DFT results

| Compound | Space group | Functional | Result |
|---|---|---|---|
| CrCoIr2 | Pmm2 | DFT (r2SCAN) | unit-cell volume (4 atoms) 52.00 Å³; volume per atom 13.00 Å³ |
| CdZn5S2O4 | P3m1 | DFT (LDA) | unit-cell volume (12 atoms) 171.0 Å³ |
| Ba2TiMoO6 | P4/mmm | PET-MAD-S 1.6 (machine-learned potential) | unit-cell volume 129.6 Å³; number of atoms in the cell 10 |
| KY3F10 | Fm-3m | DFT (r2SCAN) | unit-cell volume 1537 Å³; number of formula units Z 8 |
| CaF2-type UN2 | - | DFT (PBEsol) | unit-cell volume (Z = 4) 142.6 Å³ |
| Ba2ZnCd | Fm-3m | DFT (r2SCAN) | unit-cell volume (16 atoms) 577.8 Å³ |
| Ru7Al | Fm-3m | PET-OMat-S (machine-learned potential) | unit-cell volume (32 atoms) 444.8 Å³ |
| VOF | P4_12_12 | hybrid DFT (HSE06) | unit-cell volume 131.4 Å³; number of formula units Z 4 |
| ZnCd2In3P3Se3 | Cm | hybrid DFT (HSE06) | unit-cell volume (Z = 2) 630.9 Å³ |
| NaTi2TaN4 | R3m | DFT (r2SCAN) | unit-cell volume (hexagonal axes, 24 atoms) 255.4 Å³; volume per atom 10.64 Å³ |
| Ti7GaC8 | Fm-3m | DFT (r2SCAN) | unit-cell volume 653.4 Å³; number of formula units Z 4 |
| BaLa5AlO2Te | P4/mmm | r2SCAN+rVV10 | unit-cell volume 261.0 Å³; number of atoms in the cell 10 |
| W3Re | Pm-3n | SevenNet-l3i5 (machine-learned potential) | unit-cell volume (Z = 2) 128.9 Å³ |
| CuO | P4_2/mmc | DFT (r2SCAN) | unit-cell volume 43.04 Å³; number of atoms in the cell 4 |
| Mo4SeTe7 | P3m1 | rev-vdW-DF2 | unit-cell volume 296.4 Å³; number of formula units Z 1 |
| BaSrPt | I4mm | DFT (r2SCAN) | unit-cell volume 218.7 Å³; number of atoms in the cell 6 |
| SrCu2S2 | I4/mmm | HSEsol | unit-cell volume (10 atoms) 173.9 Å³ |
| Hf2CuNi3Al2 | P-4m2 | HISS+SOC | unit-cell volume (Z = 1) 111.8 Å³ |
| KYMgGe2Se6 | P312 | r2SCAN+rVV10 | unit-cell volume 334.1 Å³; number of formula units Z 1 |
| Sc2Ir4GaAl | P4/mmm | DFT (r2SCAN) | unit-cell volume 119.6 Å³; number of atoms in the cell 8; volume per atom 14.95 Å³ |
| Zn2SSe | Cm | Stillinger-Weber (force field) | unit-cell volume 343.1 Å³; number of formula units Z 4 |
| Nb5C2N3 | R-3m | DFT (PBE) | unit-cell volume (hexagonal axes) 330.6 Å³; number of formula units Z 3 |
| Zn7Be4Si5B2O24 | P1 | hybrid DFT (HSE06) | unit-cell volume 435.5 Å³; number of atoms in the cell 42 |
| ordered W0.25Mo0.75Se2 | Pmm2 | rev-vdW-DF2 | unit-cell volume 246.4 Å³; number of atoms in the cell 12; volume per atom 20.53 Å³ |
| LiZr2Mo | P4/mmm | PET-OMat-S (machine-learned potential) | unit-cell volume 78.51 Å³; number of atoms in the cell 4 |
| Pb4FeSb6S14 | P21/c | optB86b-vdW | unit-cell volume 1165 Å³; number of atoms in the cell 50; volume per atom 23.30 Å³ |
| α-Zr | P63/mmc | DFT (r2SCAN) | unit-cell volume (2 atoms) 47.01 Å³; volume per atom 23.51 Å³ |
| DySCl | P2_1/c | r2SCAN+rVV10 | unit-cell volume 289.1 Å³; number of atoms in the cell 12 |
| Mo2C | Pbcn | revPBE+D3 | unit-cell volume 144.6 Å³; number of formula units Z 4 |
| NaAcPb2S4 | Cmme | PET-OMat-S+D3(BJ) (machine-learned potential) | unit-cell volume (32 atoms) 829.7 Å³; volume per atom 25.93 Å³ |
| MgLi2GeS4 | I-42m | DFT (r2SCAN) | unit-cell volume (16 atoms) 331.5 Å³ |
| HfW2MoN4 | Pm | PET-OMat-S (machine-learned potential) | unit-cell volume 170.4 Å³; number of atoms in the cell 16 |